Simulation summary

compound	symmetry	case	method	E_vac − E_CBM [eV]
K3ZnH5	I4/mcm	(110) surface, ending in K2H2 over K, from the bulk band edges	HSE06	0.07
PbCd2STe2	P3m1	(11-20)-oriented surface, 4.7 Å film	PBEsol	3.23
Ga2AlAsTe3	Cm	(010)-oriented surface, 8.2 Å film	r2SCAN	4.11
KLi3PbO4	P-1	(114)-oriented surface, outermost layer KLi3PbO4, subsurface KLi3PbO4, from the bulk band edges	HSE06	3.10
Ca2B2O5	P21/c	(10-3)-oriented surface, outermost layer O (out of CaBO4), subsurface CaBO, CaBO3 (out of CaBO4) and CaBO4, from the bulk band edges	HSE06	0.35
Mg2HgSe3	Cc	(33-1)-oriented surface, outermost layer Mg2HgSe3, subsurface Mg2HgSe3, from the bulk band edges	r2SCAN+rVV10	4.47
AgInSeS	I212121	(110)-oriented surface, outermost layer AgInSe2, subsurface S, from the bulk band edges	r2SCAN+rVV10	5.13
Ce3BeCrS7	P63	(10-10)-oriented surface, outermost layer a half-occupied layer of Cr, subsurface S, S and S, from the bulk band edges	r2SCAN	3.73
CsTaB2O6	Pmn21	(110)-oriented surface, outermost layer BO2, subsurface 2 O, from the bulk band edges	r2SCAN	2.32
CuAlCOCl4	P-1	(001)-oriented surface, outermost layer Cl, subsurface Cl and CuAlCO, from the bulk band edges	HSE06	3.10
Ag2W2O7	P-1	(010) surface, ending in half a plane of O over O, from the bulk band edges	r2SCAN	5.73
Li4TeO5	P-1	(-111)-oriented surface, outermost layer Li, subsurface Li and O, from the bulk band edges	HSE06	2.25